Within SevenNet-0+D3(BJ) (machine-learned potential), monoclinic ordered ZrGe₀.₅Si₀.₅O₄ in C2/m is found to have a ΔH_f of -2.70 eV per atom. SrAg2IrCl8 in P2/m was studied in r²SCAN+rVV10, where its ΔH_f equals -1.22 eV per atom. Within r²SCANh, monoclinic Ba₂InS₆U in P2₁/c is found to have a ΔH_f of -1.87 eV per atom. triclinic CuS₆ScTi₂ in P1 was studied in r2SCAN, where its ΔH_f equals -1.49 eV per atom. Within r2SCAN, Ca2Zn3Ga5 in Ibam is found to have a ΔH_f of -0.41 eV per atom. cubic NbW in Fd-3m was studied in MS0, where its ΔH_f equals -0.08 eV per atom. Within r²SCAN+U, FeAlF5 in Immm is found to have a ΔH_f of -3.29 eV per atom. Within PBEsol, Zr4TiGa in P4/mmm is found to have a ΔH_f of -0.16 eV per atom. Within PET-OMATPES (a learned potential that was trained on r²SCAN), at its own relaxed structure and not DFT's, monoclinic CdO₃Si is found to have a ΔH_f of -2.34 eV per atom. Measurements on it find a formation enthalpy of -1189 kJ/mol (monoclinic, 298 K). Within r2SCAN, Fe7Ga3 in C2/m is found to have a ΔH_f of -0.11 eV per atom. Within r²SCAN+rVV10, Ba3SiO in Pm-3m is found to have a ΔH_f of -1.41 eV per atom. monoclinic InLaMnSe₃ in P2₁/m was studied in r²SCAN+rVV10, where its ΔH_f equals -1.34 eV per atom. tetragonal Al₂C₂La₅Y in I4/mmm was studied in PET-OMat-S (machine-learned potential), where its ΔH_f equals -0.25 eV per atom. orthorhombic Hg₃Se₂Te in Cmc2₁ was studied in HSE06, where its ΔH_f equals -0.28 eV per atom. orthorhombic AsCl₁₃NbP in Cmc2₁ was studied in r²SCAN+rVV10, where its ΔH_f equals -1.16 eV per atom. rhombohedral Co₂Fe₅ in R-3m was studied in r2SCAN, where its ΔH_f equals -0.15 eV per atom.